Q: What does r²SCAN+rVV10 give for 1L-Sb2Te3 in contact with TaSe2?
A: The unrelaxed work of separation is 0.296 J/m², the spacing is 3.387 Å, the work function of the contact is 5.616 eV and the change of vacuum level on adding the sheet is -0.622 eV.

Task: estimate the r²SCAN+rVV10 result for 1L-GaS in contact with Co(0001).
Answer: unrelaxed work of separation 0.858 J/m², spacing 2.255 Å, work function of the contact 5.095 eV and change of vacuum level on adding the sheet -0.920 eV

Task: estimate the r²SCAN+rVV10 result for 1L-Bi2Se3 in contact with graphite.
Answer: unrelaxed work of separation 0.280 J/m², work function of the contact 4.32 eV and change of vacuum level on adding the sheet 0.485 eV

Q: What does r²SCAN+rVV10 give for monolayer MoSSe (Se side down) on Pd(111)?
A: The unrelaxed work of separation is 1.286 J/m², the spacing is 2.399 Å, the work function of the contact is 5.282 eV and the change of vacuum level on adding the sheet is 0.186 eV.

Task: estimate the r²SCAN+rVV10 result for 1L-α-In2Se3 (octahedral In down) in contact with Pb(110).
Answer: unrelaxed work of separation 0.541 J/m², spacing 2.742 Å, work function of the contact 3.807 eV and change of vacuum level on adding the sheet 0.037 eV

Q: What does r²SCAN+rVV10 give for 1L-ZrS2 in contact with ZrSiTe?
A: The unrelaxed work of separation is 0.260 J/m², the spacing is 3.436 Å, the work function of the contact is 4.902 eV and the change of vacuum level on adding the sheet is 0.433 eV.

Q: What does r²SCAN+rVV10 give for 1L-WSe2 in contact with TaC(100)?
A: The unrelaxed work of separation is 0.574 J/m², the spacing is 3.16 Å, the work function of the contact is 3.63 eV and the change of vacuum level on adding the sheet is 0.205 eV.

Task: estimate the r²SCAN+rVV10 result for 1L-WSe2 in contact with HfTe2.
Answer: unrelaxed work of separation 0.265 J/m², spacing 3.61 Å, work function of the contact 4.88 eV and change of vacuum level on adding the sheet -0.0545 eV

Task: estimate the r²SCAN+rVV10 result for 1L-HfSe2 in contact with TiS2.
Answer: unrelaxed work of separation 0.252 J/m², spacing 3.31 Å, work function of the contact 5.98 eV and change of vacuum level on adding the sheet -0.166 eV

Q: What does r²SCAN+rVV10 give for monolayer SnSe on VTe2?
A: The unrelaxed work of separation is 0.389 J/m², the spacing is 3.28 Å, the work function of the contact is 4.81 eV and the change of vacuum level on adding the sheet is -0.166 eV.

Task: estimate the r²SCAN+rVV10 result for 1L-BiOCl in contact with Pd(111).
Answer: unrelaxed work of separation 0.600 J/m², spacing 2.498 Å, work function of the contact 5.342 eV and change of vacuum level on adding the sheet -0.618 eV

Q: What does r²SCAN+rVV10 give for 1L-WSSe (Se side down) in contact with NiTe2?
A: The unrelaxed work of separation is 0.294 J/m², the spacing is 3.58 Å, the work function of the contact is 4.65 eV and the change of vacuum level on adding the sheet is 0.586 eV.